DFT results

[DFT (r2SCAN)] CsCaP3O9 (Pnma, no. 62): mean Cs on-site force constant = 31 N/m, mean Ca on-site force constant = 144 N/m, mean P on-site force constant = 1039 N/m, mean O on-site force constant = 381 N/m
[DFT (r2SCAN)] BiScO3 (P2_1/c, no. 14): mean Bi on-site force constant = 217 N/m, mean Sc on-site force constant = 236 N/m, mean O on-site force constant = 158 N/m
[DFT (r2SCAN)] La2(CN2)3 (C2/m, no. 12): mean La on-site force constant = 168 N/m, mean C on-site force constant = 865 N/m, mean N on-site force constant = 483 N/m
[DFT (r2SCAN)] CsBi(SeO4)2 (R-3, no. 148): mean Cs on-site force constant = 26 N/m, mean Bi on-site force constant = 164 N/m, mean Se on-site force constant = 919 N/m, mean O on-site force constant = 242 N/m
[DFT (r2SCAN)] Y5Ru2O12 (C2/m): mean Y on-site force constant = 220 N/m, mean Ru on-site force constant = 562 N/m, mean O on-site force constant = 193 N/m
[r2SCAN+U] MnSnF6 (R-3, no. 148): mean Mn on-site force constant = 164 N/m, mean Sn on-site force constant = 565 N/m, mean F on-site force constant = 131 N/m
[DFT (r2SCAN)] permingeatite (Cu3SbSe4): mean Cu on-site force constant = 67 N/m, mean Sb on-site force constant = 152 N/m, mean Se on-site force constant = 114 N/m
[r2SCAN+U] orthorhombic perovskite YCoO3: mean Y on-site force constant = 237 N/m, mean Co on-site force constant = 426 N/m, mean O on-site force constant = 224 N/m